Simulation summary

When PtS (P42/mmc) is calculated with r²SCAN, the volume of the unit cell (Z = 2) is 74.71 Å³ and the volume per atom is 18.68 Å³.
When PtPd3Ni4 (I4/mmm) is calculated with EAM (force field), the unit cell volume (16 atoms) is 206.8 Å³.
When BaVN3 (Cmcm) is calculated with BLYP, the unit-cell volume is 335.9 Å³ and the number of atoms in the cell is 20.
We ran EAM (force field) on tulameenite (FePt2Cu) (remark: not the ground state) and found that its cell volume V is 51.34 Å³ and its number of formula units Z is 1.
When RuRh2Al3 (No. 164) is calculated with PBE, the unit cell volume is 80.76 Å³ and the number of formula units Z is 1.
When MnRh2Te4 (No. 227) is calculated with r2SCAN+rVV10, the cell volume V (56 atoms) is 1407 Å³.
When MgLa2HfO6 (No. 148) is calculated with LDA+U, the cell volume V (hexagonal axes) is 374.9 Å³ and the number of formula units Z is 3.
When Heusler ScCo2Sn is calculated with r2SCAN+rVV10, the unit cell volume is 233.3 Å³, the number of atoms in the cell is 16 and the volume per atom is 14.58 Å³.
When Nb2Co3Ge (P63/mmc) is calculated with PBEsol, the unit cell volume is 153.6 Å³, the number of atoms in the cell is 12 and the volume per atom is 12.80 Å³.
When TaF (tantalum monofluoride) (No. 2) is calculated with r²SCAN, the unit cell volume (Z = 40) is 1246 Å³ and the volume per atom is 15.57 Å³.
When MnP-type cobalt monophosphide is calculated with PET-OMAD-S (machine-learned potential), the unit-cell volume (8 atoms) is 88.26 Å³.
We ran HSE06 on Hf3Nb4N7 (No. 12) and found that its volume of the conventional unit cell is 311.3 Å³ and its number of formula units Z is 2.
We ran r²SCAN on Hf3C2 (Fddd) and found that its unit cell volume is 1193 Å³ and its number of atoms in the cell is 80.
We ran LDA on wurtzite indium arsenide and found that its cell volume V is 109.0 Å³ and its number of formula units Z is 2.
We ran LAK on Cs2AgAuTe2 (No. 187) and found that its cell volume is 235.9 Å³ and its number of atoms in the cell is 6.
When TmHI2 (No. 160) is calculated with r2SCAN+rVV10, the cell volume (hexagonal axes, Z = 3) is 306.7 Å³.
When Mg2Ni3B (No. 212) is calculated with PBE, the cell volume (24 atoms) is 279.6 Å³ and the volume per atom is 11.65 Å³.
When BaCa2O3 (No. 164) is calculated with r²SCAN, the volume of the conventional unit cell is 96.30 Å³, the number of formula units Z is 1 and the volume per atom is 16.05 Å³.
When RbClF (I4/mmm) is calculated with HSE06, the cell volume is 308.6 Å³, the number of formula units Z is 4 and the volume per atom is 25.72 Å³.
We ran r²SCAN on WPd2 (Immm) and found that its unit cell volume is 88.98 Å³ and its number of formula units Z is 2.
We ran r²SCAN on Ca3(PO4)2 (tricalcium phosphate) (No. 148) and found that its unit cell volume (hexagonal axes, Z = 3) is 444.2 Å³ and its volume per atom is 11.39 Å³.
We ran PBE on Au3CuSb4 (No. 10) and found that its cell volume V (Z = 1) is 186.0 Å³ and its volume per atom is 23.26 Å³.
When RuPb2 (No. 140) is calculated with HSE06, the conventional cell volume is 256.6 Å³ and the number of atoms in the cell is 12.
We ran HSE06 on CaCu2GeS4 (No. 121) and found that its cell volume (Z = 2) is 332.9 Å³.
When ScLuS3 (No. 62) is calculated with r²SCAN, the cell volume is 428.3 Å³, the number of atoms in the cell is 20 and the volume per atom is 21.42 Å³.
When La4BiO4I (No. 65) is calculated with r²SCAN, the unit-cell volume is 462.4 Å³ and the number of formula units Z is 2.
We ran PBEsol on RuZr2NbN4 (Cmmm) and found that its unit cell volume is 175.7 Å³ and its number of formula units Z is 2.
When CsCdP (No. 129) is calculated with BLYP, the volume of the conventional unit cell is 202.9 Å³ and the number of atoms in the cell is 6.
We ran PBEsol on TaWCN (No. 8) and found that its cell volume (Z = 2) is 84.21 Å³.
When GaAl4As5 (No. 82) is calculated with GFN1-xTB (tight binding), the cell volume V is 442.6 Å³ and the number of formula units Z is 2.
When PtNi3Al6 (No. 156) is calculated with PBEsol, the volume of the unit cell is 141.3 Å³ and the number of formula units Z is 1.
When Y8C2Bi3Sb (No. 38) is calculated with r²SCAN, the cell volume (28 atoms) is 741.2 Å³.